Simulation summary

compound	symmetry	system	functional	remark	result	measured
BaIrInSn	R3m	-	HSE06	-	calculated band gap 0.00 eV	-
ScAuGe	P$\bar{6}$m2	-	HSE06	-	calculated band gap 0.00 eV	-
Cs2PdI4	P4/mmm	(211) surface	r²SCAN+rVV10	may be polar	surface energy 0.22 J/m2	-
CsLi$_2$F$_3$	Cmcm	-	HSE06	-	calculated band gap 8.80 eV	-
P$\bar{4}$m2 AlInAs$_2$ (100) [zincblende (110)] with a F$\bar{4}$3m ScNiSb (110) overlayer	-	-	r²SCAN+rVV10 with HSE06 band edges	-	valence offset (film less substrate) 1.28 eV; conduction offset (film less substrate) 0.25 eV	-
La3PaO7	Cmcm	-	HSE06	-	formation energy -3.66 eV/atom	-
Zr2TaC3	Pnma	-	r2SCAN	-	states at the Fermi level per eV per atom of its element (Zr 4d) 0.23; states at the Fermi level per eV per atom of its element (Ta 5d) 0.36; states at the Fermi level per eV per atom of its element (C 2p) 0.16	-
Ag$_3$PTe$_4$	Pmn2$_1$	(100)-oriented surface, 4.3 Å thin film	PBEsol	-	surface energy 0.41 J/m2	-
ZrTiNi$_2$	P2$_1$/m	-	r2SCAN	-	resistivity times mean free path along worst axis 21.0 ×10⁻¹⁶ Ω m²	-
Pt$_5$NiGeSi$_2$	C2	neutral Pt-on-Ge antisite (Pt$_{\mathrm{Ge}}$), periodic cell with 36 atoms	r2SCAN	-	density of states within about 0.4 eV of the Fermi level 0.347 states/eV per atom	-
TlPdSe	C2/m	-	r²SCAN+rVV10	-	unscreened plasma energy of free electrons 1.66 eV; least unscreened plasma energy over polarisations 0.86 eV; lowest plasmon 10.63 eV; interband onset 0.54 eV; sunlight absorbed by an opaque piece 51 %; daylight through a 10 nm film 25 %	-
NbCuGaAl	Pmmm	-	r2SCAN	-	elastic constant (C44) 107 GPa; elastic constant (C55) 86.8 GPa; elastic constant (C66) 102 GPa	-
Co$_2$Ag$_2$CuIr	C2/m	-	PBEsol+DMFT	-	largest lasting moment of a d shell in the paramagnet 1.477 μB; largest instantaneous moment of a d shell 1.825 μB; mass enhancement of the quasiparticles 3.080	-
Sr2ZnS3	Pnma	N on S's site, site 4c at 0.01 0.25 0.4, in the growth that favours it most	r²SCAN with HSE06 band edges	-	formation energy with Fermi level at valence band top (charge +3) 1.62 eV; formation energy with Fermi level at valence band top (charge +2) 1.88 eV; formation energy with Fermi level at valence band top (charge 0) 3.05 eV; formation energy with Fermi level at valence band top (charge -1) 4.37 eV	-
CuCdCr$_4$O$_8$	I$\bar{4}$m2	-	r²SCAN+U	-	nearest neighbours (Cr–O) 1.96 Å; nearest neighbours (Cu–O) 2.01 Å; nearest neighbours (Cd–O) 2.11 Å	-
T-YTaO4	I41/a	electrons	r²SCAN with spin–orbit coupling	-	highest power factor over relaxation time (300 K) 19 ×10¹⁰ W/(m K² s); highest power factor over relaxation time (600 K) 33 ×10¹⁰ W/(m K² s); highest power factor over relaxation time (900 K) 38 ×10¹⁰ W/(m K² s)	-
C$_6$H$_{16}$N$_2$O$_{10}$Te$_2$V$_2$	P$\bar{1}$	electrons in the conduction band	HSE06 with spin–orbit coupling	-	highest power factor over relaxation time (300 K) 9.1 ×10¹⁰ W/(m K² s); highest power factor over relaxation time (600 K) 14 ×10¹⁰ W/(m K² s); highest power factor over relaxation time (900 K) 16 ×10¹⁰ W/(m K² s)	-
Cu$_2$HgGeTeS$_3$	Cm	T = 300 K	r2SCAN	-	lattice thermal conductivity within one 100 nm grain (a) 0.91 W/(m K); lattice thermal conductivity within one 100 nm grain (b) 0.94 W/(m K); lattice thermal conductivity within one 100 nm grain (c) 0.76 W/(m K)	-
ScMn$_2$Pd$_8$	C2/m	-	r2SCAN	-	resistivity times mean free path along worst axis 28.4 ×10⁻¹⁶ Ω m²	-
ThO2	Fm-3m	at 3 GPa	HSE06+BSE	doubtful	binding energy of the lowest direct exciton 0.518 eV; refractive index at 589 nm with excitons 2.187	ThO2 (thorianite, Fm-3m) at ambient pressure: refractive index 2.2 (at 589 nm)
Np2VCl8	C2/m	-	HSE06	-	calculated band gap 3.00 eV	-
MgTi$_2$Au	Pm	-	r2SCAN	the magnetic order is undecided	largest atomic moment 0.55 μB; magnetisation 0.00 T; size of the spin polarisation at Fermi level 0.00 %; lead of parallel spins over the best other order -3 meV per magnetic atom	-
Mg$_2$Hg$_5$S$_7$	R3m	-	PBEsol	-	volume 24.5 Å³/atom	-
hexalithium disilicate (Li$_6$Si$_2$O$_7$)	P$\bar{4}$2$_1$m	positive charge carriers (holes)	HSE06 with spin–orbit coupling	The holes are so heavy that they may hop rather than move in bands, which the calculation assumes	Seebeck coefficient at 300 K (doping 1e+18 per cm³) 786 μV/K; Seebeck coefficient at 300 K (doping 1e+19 per cm³) 588 μV/K; Seebeck coefficient at 300 K (doping 1e+20 per cm³) 390 μV/K; Seebeck coefficient at 300 K (doping 1e+21 per cm³) 194 μV/K	-
CoCN2	P63/mmc	-	r2SCAN	-	volume 8.8 Å³/atom	-
Sr$_2$Eu(PO$_4$)$_2$	R$\bar{3}$m	-	HSE06	-	calculated least direct gap 3.42 eV	-
Li$_{12}$Ag$_{12}$Cu$_{10}$Te$_3$I$_{32}$	P2	-	r²SCAN+rVV10	the magnetic order is undecided	magnetic moment 0.01 μB/atom	-
Ca2LiCdGa6	P-4m2	2 + 2 superlattice	HSE06	-	calculated band gap 0.00 eV	-
Cu$_2$Ni$_3$O$_5$	C2/m	-	r²SCAN+U	-	volume 9.5 Å³/atom	-
CsAsOF$_4$	P2$_1$/c	T = 300 K	r2SCAN	-	frequency below which heat is carried in 100 nm grains (50%) 31 cm-1; frequency below which heat is carried in 100 nm grains (90%) 371 cm-1	-
Zr$_4$Co$_2$N	Fd$\bar{3}$m	-	r2SCAN	-	field gradient Vzz (Co) 2.45 ×10²¹ V/m²; field gradient's asymmetry (Co) 0.00; quadrupole coupling size (Co) 24.9 MHz; highest NQR line (Co) 5.34 MHz; field gradient Vzz (N) 0.18 ×10²¹ V/m²; field gradient's asymmetry (N) 0.00	-
P4$_2$/mnm TiO$_2$ (100) contacted by P4/nmm Ta$_2$Se (001)	-	-	r²SCAN+rVV10 with HSE06 band edges	this method failed a lab check: a barrier's change between two metals on one substrate	electron barrier 0.47 eV; hole barrier 2.90 eV	-